Simulation summary

Compound & Space group & System & Theory & Remark & Result \\
\hline
Ca2Ag3F8 & C2/m, #12 & - & r2SCAN & - & density 5.14 g/cm³ \\
Mg3Ag7In2 & I4/mmm, #139 & - & r2SCAN & - & absorption cross section per unit volume of a small sphere in water from 400 to 700 nm 15 μm²/μm³; absorption cross section per unit volume of a small sphere in water from 700 to 1350 nm 4.0 μm²/μm³ \\
SrMg2Bi2 & I4/mmm, #139 & -1% biaxial strain in the (001) plane & HSE06 & - & theoretical band-gap energy 0.51 eV \\
ordered Mg0.8Zn0.2O & Immm, #71 & - & rigid-ion Morse (force field) & - & minimum optical phonon frequency ω_min at the Γ point (imaginary modes negative) 158.7 cm^-1 \\
Sc2TiAs3 & I4/mmm, #139 & (110) surface plane, 10.6 Å film & PBEsol & - & work function Φ 4.04 eV \\
AgMg2AlSe4 & I-42m & Al vacancy & r2SCAN+rVV10 with HSE06 band edges & further charges may be stable & trap level Et − Ev (−2/−3) 2.40 eV; trap depth Ec − Et (−2/−3) 0.51 eV \\
ordered MgHf0.5Zr0.5N2 & P2/m, #10 & - & r2SCAN + spin-orbit coupling & - & largest principal value of the undoped σ/τ tensor at 900 K 0.0016 ×10¹⁸ per Ω m s; second-largest principal value of intrinsic σ/τ at 900 K 0.0016 ×10¹⁸ per Ω m s; smallest eigenvalue of the σ/τ tensor at zero doping and 900 K 0.0015 ×10¹⁸ per Ω m s \\
ordered Ba0.25Sr0.75O & Cmmm, #65 & K incorporated on the Ba sublattice & r2SCAN with HSE06 band edges & further charges may be stable & trap level Et − Ev (0/−1) 0.65 eV; trap depth Ec − Et (0/−1) 3.52 eV \\
BaSr3Ag & P21/m, #11 & - & r2SCAN & - & Ba-site Vzz -2.83 ×10²¹ V/m²; Ba quadrupolar asymmetry parameter ηQ 0.19; Ba quadrupolar coupling constant CQ (absolute value) 16.2 MHz; Ba NQR frequency ν_NQR (highest line) 8.13 MHz; Ag-site Vzz -5.19 ×10²¹ V/m²; Ag quadrupolar asymmetry parameter ηQ 0.80 \\
Ta4SbC2As & P-6m2, #187 & - & HSE06 & - & DOS within ~0.2 eV of EF 0.358 states/eV per atom \\
silver sesquioxide (Ag2O3) & Fdd2, #43 & (111) surface plane, O termination above AgO, from the bulk band edges & HSE06 & - & valence band maximum below the vacuum level 7.91 eV \\
orthorhombic ZrSi(010) on a cubic SrPd2(100) substrate & - & - & r2SCAN+rVV10 & - & interfacial work of separation 3.01 J m⁻²; minimum distance across the interface d_min 2.48 Å; contact potential difference 0.70 eV \\